Q: What does r²SCAN shifted to the HSE06 gap + spin-orbit coupling give for BiLaTe in No. 62?
A: The calculated onset above band gap is 0.35 eV, the onset of direct absorption at 10 per μm is 1.22 eV, the direct absorption at 589 nm is 40 per μm and the efficiency of an ideal solar cell 0.5 μm thick by direct absorption is 5.8 %.

Task: estimate the SCAN+rVV10 result for ZrPdAl in P63/mmc.
Answer: calculated band gap 0.0 eV

Task: estimate the r²SCAN result for SrSn2O3 in Pnma.
Answer: shear modulus 20 GPa and Young's modulus 53 GPa

Q: What does r²SCAN and r²SCAN+rVV10 give for AlGaZnTe2Se2 in No. 1 (remark: signs depend on the cell's orientation)?
A: The Pockels coefficient (r53) is 0.59 pm/V, the Pockels coefficient (r42) is -0.58 pm/V, the Pockels coefficient (r32) is 0.58 pm/V, the Pockels coefficient (r23) is -0.56 pm/V, the Pockels coefficient (r51) is 0.46 pm/V and the Pockels coefficient (r13) is 0.44 pm/V.

Q: What does r²SCAN + spin-orbit coupling give for Al2BiS4 in No. 126?
A: The undoped Seebeck coefficient (900 K) is 364 μV/K.

Task: estimate the r²SCAN result for SrBaNH in No. 160.
Answer: energy above hull 9 meV/atom, cohesive energy 3.45 eV/atom and density 4.58 g/cm³

Task: estimate the r²SCAN result for W2CaSrO8 in No. 119.
Answer: energy above hull 63 meV/atom, cohesive energy 6.37 eV/atom, density 5.39 g/cm³ and formation energy with spin-orbit coupling -2.812 eV/atom

Task: estimate the r²SCAN+U result for Fe4MnSr5O10 in No. 69.
Answer: energy above hull 42 meV/atom and density 5.25 g/cm³

Task: estimate the r²SCAN+rVV10 with HSE06 band edges result for Cl on S's site in r-BS in R-3m.
Answer: transition level above valence band (+1/0) 1.56 eV, transition level below conduction band (+1/0) 1.39 eV, transition level above valence band (0/-1) 2.87 eV and transition level below conduction band (0/-1) 0.09 eV

Q: What does r²SCAN give for Pt4Ru in No. 87?
A: The states at Fermi level with spin-orbit coupling is 1.21 per eV per atom and the cohesive energy with spin-orbit coupling is 5.33 eV/atom.

Q: What does r²SCAN give for CuPt12Ni3 in No. 123?
A: The nearest neighbours (Ni–Pt) is 2.72 Å, the nearest neighbours (Pt–Pt) is 2.72 Å and the nearest neighbours (Pt–Cu) is 2.73 Å.

Task: estimate the rSCAN result for PtSr2H4 in No. 139.
Answer: energy of formation -0.7 eV/atom

Q: What does r²SCAN+rVV10 give for TeO2(100) (P41212) grown on CoF2(100) (P42/mnm)?
A: The work of separation is 0.487 J/m², the shortest distance across is 2.01 Å and the interface dipole is -1.61 eV.

Task: estimate the r²SCAN result for La2Pd15Au2 in R-3m.
Answer: states at the Fermi level 1.04 per eV per atom

Task: estimate the HSE result for LiCuI2 in I-42d.
Answer: calculated least direct gap 3.79 eV, calculated band gap with spin-orbit coupling 3.57 eV and calculated least direct gap with spin-orbit coupling 3.57 eV

Q: What does r²SCAN give for NaTiO5P in No. 14?
A: The field gradient Vzz (Na) is -1.45 ×10²¹ V/m², the field gradient's asymmetry (Na) is 0.93, the quadrupole coupling size (Na) is 3.65 MHz, the highest NQR line (Na) is 2.07 MHz, the field gradient Vzz (Ti) is -11.0 ×10²¹ V/m² and the field gradient's asymmetry (Ti) is 0.25.